DFT results

compound  space group  theory  result
LiGaW2O8  P2/c  SevenNet-0 (machine-learned potential)  cell volume 271.3 Å³; number of atoms in the cell 24; volume per atom 11.30 Å³
tetragonal Fr3Cu2Cl6  I4/mmm  r2SCAN+rVV10  cell volume (22 atoms) 664.4 Å³
rhombohedral Bi2GeSe4  R3m  r2SCAN+rVV10  cell volume (hexagonal axes, Z = 3) 573.3 Å³; volume per atom 27.30 Å³
rhombohedral Sr3Nb2O8  R-3  r2SCAN+rVV10  cell volume (hexagonal axes, 39 atoms) 599.0 Å³; volume per atom 15.36 Å³